First-principles data

r2SCAN meta-GGA run on intermetallic Zr4IrZn3 (space group Pmmm) finished: interband ε2 (3 eV) = 13, interband ε2 (5 eV) = 9.9
r2SCAN meta-GGA run on intermetallic ScZn5 (space group P6/mmm) finished: interband ε2 (0.5 eV) = 26, interband ε2 (0.75 eV) = 19, interband ε2 (1 eV) = 20, interband ε2 (1.25 eV) = 22, interband ε2 (1.5 eV) = 23, interband ε2 (2 eV) = 19
r2SCAN meta-GGA run on Ni2FeSi (nickel iron silicide) (space group P4/mmm) finished: interband ε2 (0.5 eV) = 64, interband ε2 (0.75 eV) = 57, interband ε2 (1 eV) = 49, interband ε2 (1.25 eV) = 46, interband ε2 (1.5 eV) = 37, interband ε2 (2 eV) = 36
r2SCAN meta-GGA run on MgHf2Ru5B2 (magnesium hafnium ruthenium boride) (space group P4/mbm) finished: interband ε2 (3 eV) = 20, interband ε2 (5 eV) = 11
r2SCAN meta-GGA run on Zr4CuSnC2 (zirconium copper tin carbide) (space group P-6m2) finished: interband ε2 (3 eV) = 15, interband ε2 (5 eV) = 9.4
r2SCAN meta-GGA run on Cu2PtSe4 (copper platinum selenide) (space group Imma) finished: interband ε2 (3 eV) = 8.5, interband ε2 (5 eV) = 5.0
r2SCAN meta-GGA run on Pt3Ag7 (space group C2/m) finished: interband ε2 (3 eV) = 10, interband ε2 (5 eV) = 4.5
r2SCAN meta-GGA run on Ta2Nb5Al (space group I4/mmm) finished: interband ε2 (3 eV) = 15, interband ε2 (5 eV) = 16
r2SCAN meta-GGA run on intermetallic Au2HfGa (space group I4/mmm) finished: interband ε2 (3 eV) = 12, interband ε2 (5 eV) = 8.0
r2SCAN+rVV10 run on CuNb2S6 (copper niobium sulfide) (space group C2/m) finished: interband ε2 (0.5 eV) = 8.2, interband ε2 (0.75 eV) = 12, interband ε2 (1 eV) = 15, interband ε2 (1.25 eV) = 7.3, interband ε2 (1.5 eV) = 4.0, interband ε2 (2 eV) = 8.8
r2SCAN meta-GGA run on TiRhCuIn (space group F-43m) finished: interband ε2 (3 eV) = 19, interband ε2 (5 eV) = 6.8
r2SCAN meta-GGA run on YPt5Ge2 (yttrium platinum germanide) (space group Immm) finished: interband ε2 (3 eV) = 12, interband ε2 (5 eV) = 7.4
r2SCAN meta-GGA run on intermetallic Y2ScIn9 (space group P4/mmm) finished: interband ε2 (0.5 eV) = 50, interband ε2 (0.75 eV) = 21, interband ε2 (1 eV) = 38, interband ε2 (1.25 eV) = 43, interband ε2 (1.5 eV) = 39, interband ε2 (2 eV) = 28
r2SCAN meta-GGA run on intermetallic La2Ag3In4Al (space group P-4m2) finished: interband ε2 (0.5 eV) = 68, interband ε2 (0.75 eV) = 32, interband ε2 (1 eV) = 20, interband ε2 (1.25 eV) = 20, interband ε2 (1.5 eV) = 25, interband ε2 (2 eV) = 16
r2SCAN meta-GGA run on intermetallic NbMnCo2 (space group Fm-3m) finished: interband ε2 (3 eV) = 30, interband ε2 (5 eV) = 11
r2SCAN meta-GGA run on Sc3HfZr2N6 (scandium hafnium zirconium nitride) (space group C2/m) finished: interband ε2 (3 eV) = 2.1, interband ε2 (5 eV) = 5.3
r2SCAN meta-GGA run on intermetallic TaZnGaAl (space group I-4m2) finished: interband ε2 (3 eV) = 21, interband ε2 (5 eV) = 18
r2SCAN meta-GGA run on TiFeSi (titanium iron silicide) (space group Amm2) finished: interband ε2 (3 eV) = 15, interband ε2 (5 eV) = 8.9
r2SCAN meta-GGA run on intermetallic BaMg3Rh (space group Pm-3m) finished: interband ε2 (3 eV) = 10, interband ε2 (5 eV) = 3.6
r2SCAN meta-GGA run on Sr3PtCu (space group P21/m) finished: interband ε2 (3 eV) = 6.8, interband ε2 (5 eV) = 3.3
r2SCAN meta-GGA run on Pd6Cu2Zn (space group C2/m) finished: interband ε2 (0.5 eV) = 122, interband ε2 (0.75 eV) = 63, interband ε2 (1 eV) = 43, interband ε2 (1.25 eV) = 37, interband ε2 (1.5 eV) = 28, interband ε2 (2 eV) = 18
r2SCAN meta-GGA run on BaCuP2 (barium copper phosphide) (space group P2/m) finished: interband ε2 (3 eV) = 6.6, interband ε2 (5 eV) = 7.2
r2SCAN meta-GGA run on intermetallic Au2Zn8Ga (space group C2/m) finished: interband ε2 (3 eV) = 11, interband ε2 (5 eV) = 3.0
r2SCAN meta-GGA run on YSc5Ir6 (space group Cmmm) finished: interband ε2 (3 eV) = 6.5, interband ε2 (5 eV) = 17
r2SCAN meta-GGA run on intermetallic Pt2Cu3 (space group C2/m) finished: interband ε2 (0.5 eV) = 64, interband ε2 (0.75 eV) = 48, interband ε2 (1 eV) = 37, interband ε2 (1.25 eV) = 33, interband ε2 (1.5 eV) = 35, interband ε2 (2 eV) = 21
r2SCAN meta-GGA run on intermetallic HfZrMo (space group I4mm) finished: interband ε2 (3 eV) = 20, interband ε2 (5 eV) = 11
r2SCAN meta-GGA run on intermetallic Ca3Ag7Zn4 (space group C2/m) finished: interband ε2 (3 eV) = 3.4, interband ε2 (5 eV) = 4.0
r2SCAN meta-GGA run on La2Pd6GaB (space group Pmmn) finished: interband ε2 (0.5 eV) = 71, interband ε2 (0.75 eV) = 52, interband ε2 (1 eV) = 31, interband ε2 (1.25 eV) = 22, interband ε2 (1.5 eV) = 18, interband ε2 (2 eV) = 16
r2SCAN meta-GGA run on ZrTi3N (space group Pm-3m) finished: interband ε2 (0.5 eV) = 52, interband ε2 (0.75 eV) = 42, interband ε2 (1 eV) = 39, interband ε2 (1.25 eV) = 29, interband ε2 (1.5 eV) = 23, interband ε2 (2 eV) = 22
r2SCAN meta-GGA run on intermetallic PtCuAl2 (space group Fm-3m) finished: interband ε2 (3 eV) = 13, interband ε2 (5 eV) = 6.8
r2SCAN meta-GGA run on intermetallic UCo4Sn (space group F-43m) finished: interband ε2 (3 eV) = 23, interband ε2 (5 eV) = 12
r2SCAN meta-GGA run on Sr3Cu2Ge3 (strontium copper germanide) (space group Cmcm) finished: interband ε2 (3 eV) = 9.1, interband ε2 (5 eV) = 5.8